Computed values

compound  symmetry  theory  result
BaMoN3  C2/m, No. 12  r²SCAN  G-modulus 33.4 GPa; Young modulus 90.8 GPa; Poisson's coefficient ν 0.36; ρ 5.45 g/cc; bulk modulus of elasticity 107 GPa; universal anisotropic index 1.4
LaIr2Si2N  I4/mmm, No. 139  r²SCAN  zz component of the N electric-field-gradient tensor in its principal axis system -0.57 ×10²¹ V/m²; EFG asymmetry parameter η at the N site 0.00; N quadrupolar coupling magnitude 0.282 MHz; highest ν_NQR(N) 0.211 MHz